Computed values

Crystal & Symmetry & System & Theory & Remark & Formation energy from the elements [eV per atom] & expt. \\
\hline
GaAgRbF6 & C2 & - & PBEsol+D3(BJ) & doubtful: it includes the strain energy of another functional's geometry & -2.13 & - \\
Hg3SSe2 & P31m & - & HSE06 & - & -0.29 & - \\
VNbSrO6 & P2_1/c & - & r2SCAN & - & -2.98 & - \\
SnTe1−xAsx (x = 0.767) & Fm-3m & random solid solution & r2SCAN+rVV10 & The cell didn't keep the structure that is given, since the atoms of one kind of site moved 0.17 Å together and it was strained by 5%, so its values are those of a distorted form & -0.10 & - \\
PbH3Br & Cmc2_1 & - & LDA & - & 0.04 & - \\
LiYbAg2SbP & P3m1 & 1 + 1 superlattice & PET-OMat-S (machine-learned potential) & - & -0.54 & - \\
InTa & P4/nmm & without spin polarization & r2SCAN & - & 0.22 & - \\
ordered RbSe1.25S0.75 & C2/m & - & r2SCAN+rVV10 & - & -0.71 & - \\
GaLi3 & Fm-3m & - & r2SCAN+rVV10 & doubtful: it includes the strain energy of another functional's geometry & -0.22 & - \\
ordered La2Mg0.5Zn2.5 & P4/mmm & - & r2SCAN & - & -0.27 & - \\
Co4ZrSc5 & P4/mmm & - & r2SCAN & - & -0.23 & - \\
Mg3Mo2O7 & Cc & - & r2SCAN+U & - & -2.46 & - \\
AuMnKS2 & Cmme & - & r2SCAN+rVV10 & - & -0.97 & - \\
CdAg2GeSeTe3 & Cm & - & PBEsol & - & -0.14 & - \\
NpBr4Cl2 & P-1 & - & r2SCAN+rVV10 & - & -1.28 & - \\
Hf5Te & C2/m & - & HSE06 & - & -0.16 & - \\
CaAgSi2 & Pnma & - & r2SCAN & - & -0.34 & - \\
In4Se3 & Pnnm & - & r2SCAN+rVV10 & - & -0.55 & - \\
cubic FeAgCs2Cl6 & - & - & r2SCAN+U+rVV10 & - & -1.56 & - \\
PbNa4 & I4/m & - & r2SCAN & - & -0.19 & - \\
CdTl2GeSe4 & I-42m & - & r2SCAN+rVV10 & - & -0.53 & - \\
Nb2HfYGe2 & P4mm & - & optB86b-vdW & - & -0.63 & - \\
CoAgSe2 & I-42d & - & MACE-MPA-0 (machine-learned potential) & - & -0.10 & - \\
delta′-SrSiO3 & - & - & r2SCAN & - & -3.25 & SrSiO3 (C2/c): formation enthalpy -1601 kJ/mol (298 K) \\
Ni3PdZr2HfSb4 & Pm & - & HSE06 & doubtful: it includes the strain energy of another functional's geometry & -0.70 & - \\
Pb5Ag2Cl12 & C2/m & - & r2SCAN+rVV10 & - & -1.24 & - \\
CdAgNaSeS & P3m1 & m/n superlattice, m = 2, n = 2 & r2SCAN-L & - & -0.71 & - \\
BiTlK2Cl6 & R3 & - & r2SCAN+rVV10 & - & -1.66 & - \\
NaAuF4 & I4/mcm & - & optB88-vdW & doubtful: it includes the strain energy of another functional's geometry & -1.85 & - \\
InCd2RbBr6 & C2/c & - & r2SCAN+rVV10 & - & -1.12 & - \\
C2F6S & P2_1/m & - & r2SCAN+D3(BJ) & doubtful: it includes the strain energy of another functional's geometry & -1.13 & - \\
Au3K3As2 & R-3m & - & r2SCAN+rVV10 & - & -0.54 & - \\